Rh2O3 [R-3c] by r2SCAN → unit cell volume (hexagonal axes) 317.4 Å³, number of atoms in the cell 30
Sc2Hf3NbN6 [C2/m] by r2SCAN → unit cell volume 272.4 Å³, number of atoms in the cell 24, volume per atom 11.35 Å³
L12 Cu3Pd [Pm-3m] by PBEsol → unit cell volume (4 atoms) 49.22 Å³, volume per atom 12.30 Å³
tetragonal Ni2BeZn intermetallic [P4/mmm] by r2SCAN → unit cell volume 40.48 Å³, number of formula units Z 1
orthorhombic Y3SbS [Pnma] by r2SCAN+rVV10 → unit cell volume 505.8 Å³, number of atoms in the cell 20, volume per atom 25.29 Å³
hexagonal Au2Ga2Sn intermetallic [P6_3/mmc] by r2SCAN → unit cell volume 204.0 Å³, number of atoms in the cell 10
NaMgN [P4/nmm] by r2SCAN+rVV10 → unit cell volume 80.58 Å³, number of atoms in the cell 6
hexagonal ZrPd3 intermetallic [P6_3/mmc] by r2SCAN → unit cell volume 128.2 Å³, number of formula units Z 2, volume per atom 16.02 Å³